Cs3NaBe2H8 in P-3m1 was studied in HSE06 hybrid DFT, where its calculated direct gap E_g^dir equals 5.41 eV and its calculated E_gap with SO coupling equals 5.31 eV.
Within r2SCAN meta-GGA, amorphous HfO2-Nb2O5-Ta2O5-TeO2 (34.9 mol% TeO2, 10.5 mol% Nb2O5 and 5.8 mol% Ta2O5, balance HfO2) (remark: a learned potential made the glass) is found to have a dielectric constant κ (static) of 17.890.
Within r2SCAN meta-GGA, chalcopyrite LiInSe2 is found to have a K_0 of 34 GPa.
Within HSEsol, Ca2SF2 in P-3m1 (under +1.5% shear between [0001] and [1-100]) is found to have a minimum optical phonon frequency ω_min at the Γ point (imaginary modes negative) of 157.7 1/cm.
Within HSE06 hybrid DFT, Zn on the Ga site neighboring Li on the Ga site in β-Ga2O3 (remark: the host may rearrange around Li_Ga–Zn_Ga(+1)) is found to have a complex binding energy (Fermi level at the host's own trapped hole's level, > 0 is attractive) of 0.64 eV.
Within r2SCAN+rVV10, C10H10Cl4MnN2 in C2/c is found to have an average on-site force constant of N of 884 N/m, an average on-site force constant of H of 234 N/m, an average on-site force constant of Mn of 79 N/m, an average on-site force constant of C of 817 N/m and an average on-site force constant of Cl of 50 N/m.
Cs3Na2VF9 in C2/m was studied in r2SCAN+U shifted to the HSE06 gap, where its direct-transition absorption onset at α = 1 × 10⁴ cm⁻¹ equals 4.13 eV, its calculated absorption onset relative to the band gap equals 0.76 eV, its direct-transition absorption onset at α = 10 × 10⁴ cm⁻¹ equals 6.39 eV, its direct contribution to the absorption coefficient at 589 nm equals 0.00 per μm and its theoretical maximum power conversion efficiency of a 0.5 μm thick solar cell from direct absorption equals 0.1 %.
Electrons in NaB3H8 in Pmn21 was studied in r2SCAN + spin-orbit coupling, where its S (300 K, doping 1e+18 cm⁻³) equals -627 μV K⁻¹, its S (300 K, doping 1e+19 cm⁻³) equals -429 μV K⁻¹, its S (300 K, doping 1e+20 cm⁻³) equals -233 μV K⁻¹ and its S (300 K, doping 1e+21 cm⁻³) equals -67 μV K⁻¹.
Within r2SCAN meta-GGA, RbPdPu2S4 in Cmcm is found to have a cell volume per atom of 24.6 Å³/atom.
CdGeN2 in Pna21 was studied in r2SCAN meta-GGA, where its conduction-band effective mass equals 0.16 m_0.
Within r2SCAN meta-GGA, La2RhPt3Sb4 in P-4m2 is found to have an EFG V_zz (La) of 1.21 ×10²¹ V/m², a magnitude of C_Q(La) of 6.04 MHz, a highest La NQR frequency of 1.28 MHz, an EFG V_zz (Rh) of -3.17 ×10²¹ V/m² and an asymmetry parameter η of the Rh EFG tensor of 0.00.
MgFe3Ru3P4 in P-6m2 was studied in r2SCAN meta-GGA, where its maximum spin moment within an atomic sphere equals 2.45 μ_B.
Within r2SCAN and HSE06, Sr2Cu(HSeO3)2(SeO3)2 in P-1 is found to have a highest longitudinal-optic (LO) polar mode frequency of 3411 1/cm.
Within r2SCAN meta-GGA, Zn2GeAs3 in Cc is found to have a ⟨q_Bader⟩(Zn) of 0.53 e, a ⟨q_Bader⟩(Ge) of 0.50 e and a ⟨q_Bader⟩(As) of -0.52 e.
Ni2CuIn in I4/mmm was studied in GGA-PBEsol (remark: without LO-TO splitting), where its top zone-centre optical mode equals 253 1/cm.
LiWSbO6 in Pbcn was studied in r2SCAN meta-GGA, where its calculated E_g^dir (with SOC) equals 3.27 eV.
Within r2SCAN+rVV10, C8H4Cu3IN8 in C2/m is found to have a m*_DOS (electrons) of 7.2 m_0, a N_C (300 K) of 4.9e+20 per cm³, an energy separation to the next conduction band of 0.03 eV, a hole eff. mass of 3.1 m_0, a hole DOS effective mass of 4.3 m_0 and an effective density of states in the valence band at 300 K of 2.2e+20 per cm³.
Tl5AcS4 in C2/m was studied in r2SCAN+rVV10 shifted to the HSE06 gap, where its calculated absorption onset relative to the band gap equals 0.91 eV, its direct-transition absorption onset at α = 10 × 10⁴ cm⁻¹ equals 2.14 eV, its direct contribution to the absorption coefficient at 589 nm equals 9.2 per μm and its theoretical maximum power conversion efficiency of a 0.5 μm thick solar cell from direct absorption equals 10.6 %.
ZnTe was studied in r2SCAN+D3, where its zone-center TO phonon frequency equals 182 1/cm. In experiments on it, the zone-centre TO phonon is 179 cm⁻¹.
Within HSE06 hybrid DFT, RbK2AuO2 in Pnnm is found to have a calculated direct gap E_g^dir of 3.21 eV, a calculated E_gap with SO coupling of 3.06 eV and a calculated E_g^dir (with SOC) of 3.08 eV.
Within r2SCAN meta-GGA, Au4Sb in Imma is found to have an EFG V_zz (Sb) of -7.34 ×10²¹ V/m², an asymmetry parameter η of the Sb EFG tensor of 0.24, a magnitude of C_Q(Sb) of 96.3 MHz and a highest Sb NQR frequency of 28.6 MHz.
In on the Al site (next to 4 Al, 2 Nb and 6 Ti) in Ti2NbAl3 in Cmmm (1-in-18 replacement) was studied in PBEsol+DMFT, where its largest screened d-shell local moment in the paramagnetic phase equals 0.236 μ_B and its instantaneous d-shell moment (maximum over sites) equals 1.725 μ_B.
K2BaCr2O8 in R-3m was studied in r2SCAN meta-GGA (remark: without LO-TO splitting), where its top zone-centre optical mode equals 945 1/cm.
Within r2SCAN meta-GGA, Y3AgAu2 in P4/mmm is found to have a shear modulus μ of 32.8 GPa, a modulus of elasticity in tension of 87.5 GPa, a Poisson's ratio of 0.33, a theoretical density of 9.14 g/cm^3, an inverse volume compressibility of 86.7 GPa and an A^U of 0.02.
PdRhO2 delafossite was studied in r2SCAN meta-GGA, where its Fermi-level DOS projected onto Pd 4d orbitals (per eV per Pd atom) equals 0.32, its Fermi-level DOS projected onto Rh 4d orbitals (per eV per Rh atom) equals 0.063 and its Fermi-level DOS projected onto O 2p orbitals (per eV per O atom) equals 0.039.
CaGaAlS4 in Cmcm was studied in mTASK, where its conduction-band effective mass equals 0.51 m_0.
An interstitial H atom in SrMg2Bi2 in P-3m1 was studied in HSE06 hybrid DFT, where its trap level E_t − E_v (+1/-1) equals 0.22 eV and its trap depth E_c − E_t (+1/-1) equals 0.91 eV.
C7H8MnN4O3 in P-1 was studied in r2SCAN+rVV10, where its C45 equals 2.6 GPa, its C46 equals 4.0 GPa and its C56 equals -1.9 GPa.
Within r2SCAN+rVV10, a bct In (110)/monoclinic HfO2 (10-1) stack, fit 3 (remark: this method failed a lab check: work of separation) is found to have a work of separation W_sep of 0.738 J m⁻².
a (3 1 1)-oriented K3Co2F7 surface in C2 (terminated by KF over Co and 2 F, from the bulk band edges) was studied in HSE06 hybrid DFT, where its surface EA equals 1.26 eV.
Ag2ZnSiO4 in I-4 was studied in r2SCAN meta-GGA, where its harmonic mean of the directional hole effective masses equals 2.347 m_0.
Within r2SCAN meta-GGA, VMo2Cr6 in C2/m is found to have a magnitude of C_Q(Mo) of 0.792 MHz and a highest Mo NQR frequency of 0.230 MHz.